Calculated properties

| formula | symmetry | system | functional | remark | result |
|---|---|---|---|---|---|
| Na2AgAsO4 | Pmn21, no. 31 | - | DFT (r2SCAN) | - | shortest As–O distance 1.69 angstrom; shortest Na–O distance 2.24 angstrom; shortest Ag–O distance 2.35 angstrom |
| ScTlGeI6 | P312, no. 149 | - | DFT (r2SCAN) | doubtful | me* 2.39 m_e |
| BaAg2Ga3 | P6/mmm, no. 191 | - | r2SCAN+SOC | - | E_f -0.3 eV atom⁻¹ |
| BaZnO2 (barium zinc oxide) | P3121, no. 152 | hole carriers | r2SCAN with spin–orbit coupling | - | thermopower at 300 K for a doping level of 1e+18 cm⁻³ 688 μV/K; thermopower at 300 K for a doping level of 1e+19 cm⁻³ 490 μV/K; thermopower at 300 K for a doping level of 1e+20 cm⁻³ 298 μV/K; thermopower at 300 K for a doping level of 1e+21 cm⁻³ 136 μV/K |
| Ni8Ga2Si | C2/m, no. 12 | - | DFT (r2SCAN) | - | ε1 at 633 nm -8.8; imaginary permittivity ε″ at 633 nm 17 |
| AgMn2(PO4)2 | P-1, no. 2 | - | r2SCAN+U | - | bulk modulus 78 GPa |
| Th2FeB10 | Pbam, no. 55 | - | DFT (r2SCAN) | - | Th-6d N(EF) per eV per Th atom 0.29; Th-5f N(EF) per eV per Th atom 0.25; Fe-3d N(EF) per eV per Fe atom 0.87; B-2p N(EF) per eV per B atom 0.085 |
| HfCoCuIn | F-43m, no. 216 | - | DFT (r2SCAN) | - | bulk modulus 138 GPa |
| MgMnSe2 | P4/mmm | - | DFT (r2SCAN) | - | energy separation to the next valence band of the same spin 0.00 eV |
| Fe4SiGe3 | R3, no. 146 | - | MACE-MPA-0 (machine-learned potential) | - | cell volume per atom 12 A^3/atom |
| InGa4AlSb6 | P2 | neutral Ga vacancy (site 1 of 2), 24-atom cell, from the pure elements | GAM | doubtful: it includes the strain energy of another functional's geometry | ΔEf 1.5 eV |
| Sc2PdAg | Fm-3m, no. 225 | - | DFT (r2SCAN) | - | DOS within ~0.2 eV of EF 0.705 states/eV per atom; mean carrier speed at the Fermi energy 5.441 10⁵ m/s |
| YPt6Al | P4/mmm, no. 123 | - | DFT (r2SCAN) | - | resistivity × MFP, worst axis 14.0 ×10⁻¹⁶ Ω m² |
| Ia-3 In2O3(100) on Pnna GeAsSe(001) | - | - | r2SCAN+rVV10 | - | smallest cross-interface atomic separation 1.80 angstrom |
| 1T-titanium(IV) selenide | - | - | r2SCAN+rVV10 | - | G-modulus 25 GPa; E-modulus 62 GPa |
| Cs3Dy2YTe6 | C2/m, no. 12 | - | r2SCAN+rVV10 shifted to the HSE06 gap | - | refractive index in the long-wavelength limit 2.46; ε∞ 6.07; refractive index at 589 nm 2.74; double refraction at long wavelengths 0.105; optical birefringence at 589 nm 0.196; energy at which direct absorption first reaches 1 per micrometre 2.83 eV |
| Ag2HgSiTe4 | I-42m, no. 121 | 300 K | r2SCAN+rVV10 | - | lattice thermal conductivity along the a axis 0.47 W/mK; b-axis lattice thermal conductivity 0.47 W/mK; phonon thermal conductivity parallel to c 0.39 W/mK |
| ScAu2Al | Fm-3m, no. 225 | - | DFT (r2SCAN) | - | N(EF) including spin-orbit coupling 0.44 per eV per atom |
| Ba2TiO4 | P21/c | F on O's site, site 4e at 0.28 0.01 0.57 | hybrid DFT (HSE06) | further charges may be stable | 300 K emission peak width (FWHM) for capture of a VBM hole by the 0 charge state 0.78 eV |
| CeCo9Ga4 | I4/mcm, no. 140 | - | DFT (r2SCAN) | - | Ce magnetic moment -0.91 Bohr magnetons; Ga magnetic moment -0.05 Bohr magnetons |
| Ru5IrGa6 | Immm, no. 71 | - | DFT (r2SCAN) | - | shortest Ru–Ga distance 2.59 angstrom; shortest Ir–Ga distance 2.61 angstrom |
| BaPbOTe | Pnma | - | r2SCAN+rVV10 | - | G-modulus 21 GPa; E-modulus 51 GPa |
| CrNiPt3 | Cmcm, no. 63 | - | DFT (r2SCAN) | - | C11 326 GPa; C12 166 GPa; C13 191 GPa; C22 316 GPa; C23 170 GPa; C33 329 GPa |
| beta-tungstia | Pbcn, no. 60 | (010) surface, O termination above WO, from the bulk band edges | hybrid DFT (HSE06) | - | surface ionisation energy 9.1 eV |
| RhPtZnAl | F-43m, no. 216 | - | DFT (r2SCAN) | - | cell volume per atom 14 A^3/atom |
| C8H10Br2MnN4O2 | C2/c, no. 15 | - | r2SCAN+rVV10 | - | cell volume per atom 11 A^3/atom |
| MgHf2Co3 | P4/mmm, no. 123 | - | DFT (r2SCAN) | - | N(EF) including spin-orbit coupling 0.51 per eV per atom; cohesive energy including spin-orbit coupling 4.85 eV atom⁻¹ |
| TaN (tantalum(III) nitride) | I41md, no. 109 | hole carriers | HSE06 with spin–orbit coupling | - | thermopower at 600 K for a doping level of 1e+18 cm⁻³ 421 μV/K; thermopower at 600 K for a doping level of 1e+19 cm⁻³ 231 μV/K; thermopower at 600 K for a doping level of 1e+20 cm⁻³ 89 μV/K |
| Hf4ZrRu5 | P4/mmm, no. 123 | - | DFT (r2SCAN) | - | L* value 76; CIELAB a* (+ red, − green) 1; yellowness (b*) 4; chroma (C*ab) 4 |
| InAlO3 | Pnma, no. 62 | - | DFT (r2SCAN) | - | average net Bader charge per In atom 1.98 e; average net Bader charge per Al atom 2.59 e; average net Bader charge per O atom -1.52 e |
| Zr2CuZn | P4/mmm, no. 123 | - | DFT (r2SCAN) | - | cell volume per atom 18 A^3/atom |
| Al2SeS2 | Cc | - | r2SCAN+rVV10 | - | hydrogenic donor ionization energy ED 156.8 meV; orbit radius of a donor electron in the hydrogenic model 5.7 angstrom; static permittivity εs in the screened Coulomb potential of a point charge 8.1 |